First-principles data

1. Pb5Ti5O14 (space group P1), C on O's site, site 1a at 0.42 0.78 0.89, in the growth that favours it most: r²SCAN with HSE06 band edges (remark: further charges may be stable) formation energy for EF in the middle of the band gap 3.00 eV
2. Ga2SbSc5 (space group I4/mcm): DFT-r2SCAN ⟨V_Bader⟩(Sc) 14.0 Å^3, ⟨V_Bader⟩(Ga) 29.6 Å^3, ⟨V_Bader⟩(Sb) 40.1 Å^3
3. Br2La4PSi (space group P2/m): r²SCAN+rVV10 ε2^inter(0.5 eV) 20, ε2^inter(0.75 eV) 9.0, ε2^inter(1 eV) 15, ε2^inter(1.25 eV) 7.4, ε2^inter(1.5 eV) 4.6, ε2^inter(2 eV) 4.3
4. InMg4Pd2 (space group P63/mmc): DFT-r2SCAN L* 89, a* coordinate in CIELAB color space -1, yellowness (b*) 3, C* (CIELAB color) 4
5. BiCuZrS4 (space group Imma), electrons: r²SCAN with spin–orbit coupling (remark: The undoped crystal's own electrons and holes change the coefficient by 10 μV/K or more up to 10¹⁸ per cm³ at 600 K and up to 10¹⁹ at 900 K, and the second set's often at heavier doping and lower temperature too. Those values hang on the gap, and on giving electrons and holes the same relaxation time. r2SCAN usually makes a gap too narrow. HSE06 gives these bands a gap of 0.87 eV) maximum power factor divided by relaxation time at room temperature 4.9 ×10¹⁰ W/(m K² s), maximum power factor divided by relaxation time at 600 K 13 ×10¹⁰ W/(m K² s), maximum power factor divided by relaxation time at 900 K 22 ×10¹⁰ W/(m K² s)
6. iron monoboride (space group I41/amd): DFT-r2SCAN net spin moment 1.06 Bohr magnetons per atom; vs experiment: FeB (Pnma): saturation moment per atom 0.56 μB (extrapolated to 0 K)
7. PdSn4Sr (space group Cmcm): DFT-r2SCAN ε2^inter(3 eV) 10, ε2^inter(5 eV) 5.6
8. Fe2Pt7 (space group P-31m), [0001] axis strained uniaxially by +0.5%: BEEF-vdW density of states within about 0.2 eV of the Fermi energy 0.886 states/eV per atom, spin polarization near the Fermi level -27.42 %, max. atomic spin moment ms 3.104 μB
9. BiCuF2S (space group Cmcm): DFT-r2SCAN effective mass of holes in the a direction 0.63 m₀, hole effective mass along c 1.2 m₀, hole effective mass along the b axis 4.0 m₀
10. Au2Mg3Sc2Zn (space group P-4m2): DFT-r2SCAN hyperbolic bandwidth 0.00 eV, average interband ε₂ between 800 and 2500 nm 40
11. AgAlSTe(010) slab (space group Cc), top layer Ag, then Te, from the bulk band edges: r²SCAN+rVV10 surface ionisation energy 5.69 eV
12. Co2FeY2 (space group Immm): DFT-r2SCAN abs(CQ) for Co 47.3 MHz, highest Co NQR frequency 10.1 MHz
13. Hf2N4V (space group C2/m): DFT-r2SCAN calculated density 8.75 g cm⁻³, formation energy with respect to competing phases 36 meV/atom, cohesion energy 6.82 eV per atom
14. Cr2Te4Zn (space group Fd-3m), at T = 600 K: r²SCAN+rVV10 phonon thermal conductivity 4.7 W/m-K, isotopically pure lattice thermal conductivity 4.7 W/m-K, phonon thermal conductivity for a grain size of 100 nm 2.6 W/m-K, phonon thermal diffusivity Dph 3.0 mm²/s, constant-volume heat capacity 1.57 MJ/(m³ K), heat-capacity-weighted mean anharmonic linewidth relative to frequency (%) 1.6
15. AgTeO4 (space group C2/c): DFT-HSE06 largest absolute integrated magnetization in any Ag atomic sphere 0.49 μB
16. Ag2Cl6KP (space group R3), (0001)-plane biaxial strain: +1%: vdW-DF2 (remark: doubtful) orientationally averaged effective hole mass (harmonic average) 2.023 m₀
17. C19H14O2S3 (space group P-1): r²SCAN+rVV10 ΔE(VB1–VB2) 0.14 eV
18. In2Se4Sr (space group Fddd), magnesium dopant on an indium site (Mg_In), 32h site at (0.09, 0.0, 0.95): r²SCAN+rVV10 with HSE06 band edges (remark: further charges may be stable) emission bandwidth at room temperature for electron capture by a center of charge 0 0.35 eV
19. ordered In0.8Al0.2As (space group I-4), using the In4AlP5 cell parameters: DFT-HSE06 theoretical band gap Eg 1.49 eV
20. silver aluminium sulfide (space group C2/c): DFT-HSE06 (remark: doubtful: it relaxed to a cell whose proportions differ from the given one's by over 8%) enthalpy of formation -0.80 eV per atom
21. HI2Rb3 (space group P-3m1): DFT-HSE06 theoretical band gap Eg 4.31 eV
22. AsCrTe4 (space group P2/m): r²SCAN+rVV10 average Cr Bader charge 0.94 e, average As Bader charge 0.13 e, average Te Bader charge -0.27 e
23. AuMg2Pt9 (space group P4/mmm): DFT-PBEsol lowest optical-branch frequency at the BZ center (negative for an imaginary mode) 54.18 cm^-1
24. Bi2SnTe4 (space group R-3m), (10-110) surface, ending in Te over Bi: r²SCAN+rVV10 outward relaxation of surface Te atoms relative to the slab center -0.08 Å